Calculated properties

Within MACE-MPA-0 (machine-learned potential), Mg₂STe [R3̄m] is found to have a unit cell volume (hexagonal axes, 12 atoms) of 265.0 Å³.
Zr₄NbN₇ [C2/m] was studied in HSE06, where its cell volume equals 280.3 Å³ and its number of atoms in the cell equals 24.
Cs2TlVOF5 [I4mm] was studied in r²SCAN+U, where its unit-cell volume (20 atoms) equals 386.6 Å³.
rhombohedral KNbO3 [R3m] was studied in AM05, where its unit cell volume (hexagonal axes, 15 atoms) equals 194.2 Å³.
Within HSE06, distrontium cuprate (Sr₂CuO₃) [Immm] is found to have a volume of the unit cell (12 atoms) of 173.8 Å³.
Si₄GeSn₃ [Cm] was studied in PBEsol, where its unit-cell volume equals 405.0 Å³ and its number of atoms in the cell equals 16.
Within r²SCAN, Cu6Ge [R-3m] is found to have a unit cell volume (hexagonal axes, Z = 3) of 252.0 Å³.
Sr₂PdAuN [P4/mmm] was studied in MS-B86bl, where its cell volume equals 115.0 Å³, its number of atoms in the cell equals 5 and its volume per atom equals 22.99 Å³.
TaNbAs₂O₁₀ [Amm2] was studied in PBEsol, where its volume of the unit cell equals 414.5 Å³ and its number of formula units Z equals 2.
Within r²SCAN, Cs₂BaCu₂H₆ [C2/m] is found to have a volume of the unit cell of 459.4 Å³, a number of formula units Z of 2 and a volume per atom of 20.88 Å³.
Within PBEsol, Zr₂CoRuSi₂ [C2/m] is found to have a unit cell volume of 181.5 Å³ and a number of atoms in the cell of 12.
Within r²SCAN, RbNa₂LiH₄ [Cmcm] is found to have a unit cell volume (32 atoms) of 498.2 Å³ and a volume per atom of 15.57 Å³.
Na2AgCl3 [Fmmm] was studied in PBEsol, where its unit cell volume equals 508.7 Å³ and its number of atoms in the cell equals 24.
InTa₃Se₆ [P6̄2m] was studied in r²SCAN+rVV10, where its cell volume V equals 249.2 Å³ and its number of formula units Z equals 1.
Within r²SCAN+rVV10, Ba8Rh3Pd [R-3m] is found to have a unit cell volume (hexagonal axes, 36 atoms) of 1495 Å³.
MnRh₂Zn [P4/mmm] was studied in r²SCAN, where its unit cell volume (Z = 1) equals 54.16 Å³.
KScNb₂O₆ [Amm2] was studied in MACE-MPA-0 (machine-learned potential), where its unit cell volume (20 atoms) equals 269.9 Å³.
Within PBEsol, CdPbSSe [R3m] is found to have a cell volume V (hexagonal axes, Z = 3) of 285.0 Å³ and a volume per atom of 23.75 Å³.
Within PBEsol, ZrRh₈ [I4/mmm] is found to have a cell volume (18 atoms) of 255.2 Å³ and a volume per atom of 14.18 Å³.
Within r²SCAN, TlBiS2 [R-3m] is found to have a cell volume V (hexagonal axes) of 326.6 Å³ and a number of atoms in the cell of 12.
Within r²SCAN, Ta₂MoB₂ [P4/mbm] is found to have a unit cell volume of 121.2 Å³ and a number of atoms in the cell of 10.
Within HSE06, CsRb₃V₄F₁₂ [P6₃/mmc] is found to have a conventional cell volume of 672.4 Å³, a number of formula units Z of 2 and a volume per atom of 16.81 Å³.
Within PBEsol, AlLuO₃ [P3m1] is found to have a volume of the unit cell of 58.31 Å³ and a number of formula units Z of 1.
Within MACE-MPA-0 (machine-learned potential), Sc₂Ti₂Ni₇Pd₅ [I4̄2m] is found to have a conventional cell volume (Z = 2) of 440.8 Å³.
RhAl₃ [R3̄m] was studied in AM05, where its volume of the unit cell (hexagonal axes, 12 atoms) equals 180.1 Å³.
Within r²SCAN+rVV10, Cu₂Si [R3̄m] is found to have a volume of the conventional unit cell (hexagonal axes) of 229.3 Å³, a number of atoms in the cell of 18 and a volume per atom of 12.74 Å³.
Within PBE, CaAl₂PbSi [P3m1] is found to have a unit cell volume of 122.4 Å³ and a number of formula units Z of 1.
Li2PbCd21Se24 [R3] was studied in r²SCAN+rVV10, where its volume of the unit cell (hexagonal axes) equals 4058 Å³, its number of formula units Z equals 3 and its volume per atom equals 28.18 Å³.
TaAl₂ [P6₄22] was studied in PBEsol, where its cell volume V equals 148.3 Å³, its number of formula units Z equals 3 and its volume per atom equals 16.47 Å³.
Within MACE-MPA-0 (machine-learned potential), Sc2ZnGeO6 [P-6m2] is found to have a volume of the unit cell (10 atoms) of 117.1 Å³.
C49 zirconium disilicide was studied in vdW-DF-cx, where its cell volume V (12 atoms) equals 199.6 Å³.
Within r²SCAN, Mg₈NbSb₃N₁₂ [P2] is found to have a unit cell volume (Z = 1) of 255.6 Å³ and a volume per atom of 10.65 Å³.